Compound; Space group; Functional; Result
Ti2TaBi; P4/mmm, tetragonal; PBEsol; unit cell volume (Z = 1) 73.42 Å³
PrMgPd2; P4/mmm, tetragonal; r²SCAN; "cell volume V 79.64 Å³; number of formula units Z 1; volume per atom 19.91 Å³"